Simulation summary

Compound	Space group	Method	Remark	Total magnetic moment [μB/formula unit]
BaMn2Ge2	I4/mmm	DFT-r2SCAN	other calculations of this phase find no net moment	6.13